First-principles data

TiO2-II (Pbcn) by HSE -> volume of the conventional unit cell 121.3 Å³, number of atoms in the cell 12, volume per atom 10.11 Å³
GeSiTe₃ (P3̄1m) by r2SCAN+D4 -> unit-cell volume 292.6 Å³, number of formula units Z 2, volume per atom 29.26 Å³
TaAl₅ (P6₃22) by GGA-PBEsol -> unit cell volume (12 atoms) 191.9 Å³
SrBi₂PdO₆ (R3) by r²SCAN -> unit cell volume (hexagonal axes) 448.8 Å³, number of formula units Z 3